Computed values

r2SCAN run on CoNiPt2 (Cmmm) finished: local magnetic moment on Co = 2.21 μB, local magnetic moment on Ni = 1.00 μB, local magnetic moment on Pt = 0.41 μB
r2SCAN+rVV10 run on a-(SnO2)0.78(In2O3)0.22 (remark: a learned potential made the glass; this method failed its lab check; its conductivities tend to be low) finished: κAF at 300 K = 0.782 W/(m·K), thermal diffusivity κ/(ρc) at 300 K = 0.322 mm²/s